DFT results

When HfAl2BaO6 [I-42m] is calculated with MACE-MPA-0 (machine-learned potential), the unit-cell volume (20 atoms) is 222.3 Å³ and the volume per atom is 11.11 Å³.